Crystal  Symmetry  Method  Remark  Result
Cu₃VSeS₃  R3m, #160  r2SCAN + SOC  The undoped crystal's own electrons and holes change the coefficient by 10 μV/K or more up to 10¹⁸ per cm³ at 900 K, and the second set's often at heavier doping and lower temperature too. Those values hang on the gap, and on giving electrons and holes the same relaxation time. r2SCAN usually makes a gap too narrow. HSE06 gives these bands a gap of 1.88 eV  intrinsic thermopower at 600 K with a scattering rate proportional to the density of states 865 μV/K; intrinsic thermopower at 900 K with a scattering rate proportional to the density of states 610 μV/K
La₃BiTe₃  R3̄, #148  HSE06 + SOC  -  intrinsic thermopower at 300 K with a scattering rate proportional to the density of states -332 μV/K; intrinsic thermopower at 600 K with a scattering rate proportional to the density of states -198 μV/K; intrinsic thermopower at 900 K with a scattering rate proportional to the density of states -141 μV/K
alpha-HoSF  -  r2SCAN + SOC  -  intrinsic thermopower at 900 K with a scattering rate proportional to the density of states -877 μV/K
stannite Cu₂HgSiTe₄  -  HSE06 + SOC  -  intrinsic thermopower at 600 K with a scattering rate proportional to the density of states -456 μV/K; intrinsic thermopower at 900 K with a scattering rate proportional to the density of states -325 μV/K
Cu₃NbSe₃S  R3m, #160  r2SCAN + SOC  -  intrinsic thermopower at 900 K with a scattering rate proportional to the density of states 300 μV/K
CaTiS3  Pnma  HSE06 + SOC  -  intrinsic thermopower at 600 K with a scattering rate proportional to the density of states 659 μV/K; intrinsic thermopower at 900 K with a scattering rate proportional to the density of states 368 μV/K
Ag₂VO₂(AsO₄)  P1̄, #2  r2SCAN + SOC  The undoped crystal's own electrons and holes change the coefficient by 10 μV/K or more up to 10¹⁸ per cm³ at 900 K, and the second set's often at heavier doping and lower temperature too. Those values hang on the gap, and on giving electrons and holes the same relaxation time. r2SCAN usually makes a gap too narrow. HSE06 gives these bands a gap of 2.88 eV; The holes are so heavy that they may hop rather than move in bands, which the calculation assumes  intrinsic thermopower at 900 K with a scattering rate proportional to the density of states -845 μV/K
K₂Cu₂ThS₄  C2/m, #12  r2SCAN + SOC  The undoped crystal's own electrons and holes change the coefficient by 10 μV/K or more up to 10¹⁸ per cm³ at 900 K, and the second set's often at heavier doping and lower temperature too. Those values hang on the gap, and on giving electrons and holes the same relaxation time. r2SCAN usually makes a gap too narrow. HSE06 gives these bands a gap of 1.95 eV  intrinsic thermopower at 600 K with a scattering rate proportional to the density of states -587 μV/K; intrinsic thermopower at 900 K with a scattering rate proportional to the density of states -389 μV/K
NdRuAsO  P4/nmm, #129  r2SCAN + SOC  The undoped crystal's own electrons and holes change the coefficient by 10 μV/K or more up to 10²¹ per cm³ at 300 K, up to 10²¹ at 600 K and up to 10²¹ at 900 K, and the second set's often at heavier doping and lower temperature too. Those values hang on the overlap, and on giving electrons and holes the same relaxation time. r2SCAN can close a real gap. In the DFT code and without spin-orbit coupling, HSE06 gives these bands no gap  intrinsic thermopower at 300 K with a scattering rate proportional to the density of states -7 μV/K; intrinsic thermopower at 600 K with a scattering rate proportional to the density of states -20 μV/K; intrinsic thermopower at 900 K with a scattering rate proportional to the density of states -29 μV/K
Ba2BiSbS5  Cmc21  r2SCAN + SOC  The undoped crystal's own electrons and holes change the coefficient by 10 μV/K or more up to 10²⁰ per cm³ at 300 K, up to 10²⁰ at 600 K and up to 10²⁰ at 900 K, and the second set's often at heavier doping and lower temperature too. Those values hang on the gap, and on giving electrons and holes the same relaxation time. r2SCAN can close a real gap. HSE06 gives these bands a gap of 0.22 eV  intrinsic thermopower at 300 K with a scattering rate proportional to the density of states -44 μV/K
Dy₃InC  Pm3̄m, #221  r2SCAN + SOC  The undoped crystal's own electrons and holes change the coefficient by 10 μV/K or more up to 10²⁰ per cm³ at 300 K, up to 10²⁰ at 600 K and up to 10²¹ at 900 K, and the second set's often at heavier doping and lower temperature too. Those values, of which some even have their sign reversed, hang on the overlap, and on giving electrons and holes the same relaxation time. r2SCAN can close a real gap. In the DFT code and without spin-orbit coupling, HSE06 gives these bands no gap  intrinsic thermopower at 300 K with a scattering rate proportional to the density of states -5 μV/K; intrinsic thermopower at 600 K with a scattering rate proportional to the density of states -24 μV/K; intrinsic thermopower at 900 K with a scattering rate proportional to the density of states -39 μV/K
Ba2Si  Pnma  HSE06 + SOC  -  intrinsic thermopower at 300 K with a scattering rate proportional to the density of states -299 μV/K; intrinsic thermopower at 600 K with a scattering rate proportional to the density of states -154 μV/K; intrinsic thermopower at 900 K with a scattering rate proportional to the density of states -128 μV/K
YAg₃S₃  R3̄, #148  r2SCAN + SOC  -  intrinsic thermopower at 900 K with a scattering rate proportional to the density of states -851 μV/K
HgCd₂S₃  Cc, #9  HSE06 + SOC  -  intrinsic thermopower at 900 K with a scattering rate proportional to the density of states -821 μV/K
MgB₂C₂  Cmce, #64  HSE06 + SOC  -  intrinsic thermopower at 900 K with a scattering rate proportional to the density of states -327 μV/K
BeCdSn₂As₄  I4̄, #82  r2SCAN + SOC  The undoped crystal's own electrons and holes change the coefficient by 10 μV/K or more up to 10¹⁸ per cm³ at 600 K and up to 10¹⁹ at 900 K, and the second set's often at heavier doping and lower temperature too. Those values, of which some even have their sign reversed, hang on the gap, and on giving electrons and holes the same relaxation time. r2SCAN usually makes a gap too narrow. HSE06 gives these bands a gap of 0.77 eV  intrinsic thermopower at 300 K with a scattering rate proportional to the density of states -683 μV/K; intrinsic thermopower at 600 K with a scattering rate proportional to the density of states -344 μV/K; intrinsic thermopower at 900 K with a scattering rate proportional to the density of states -229 μV/K